SnHgSe₂ in No. 186 by r2SCAN+rVV10 (remark: doubtful) → hole conductivity effective mass (directional harmonic mean) 1.000 m_e
CsRb3Pb4Br12 in Im-3m by SCAN → hole conductivity effective mass (directional harmonic mean) 0.175 m_e
NaInTe2 in P-3m1 by DFT (r2SCAN) → hole conductivity effective mass (directional harmonic mean) 0.413 m_e
HfH₂S₂ in No. 12, same cell size and shape as HfH₂Se₂ by DFT (LDA) (remark: doubtful) → hole conductivity effective mass (directional harmonic mean) 0.379 m_e